DFT results

| Formula | Symmetry | Theory | Energy of mixing from Mo3S4SeTe and Re3S4SeTe in the Cm structure [meV/atom] |
|---|---|---|---|
| Re₂MoS₄SeTe | Cm | r2SCAN+D3(BJ) | -33.40 |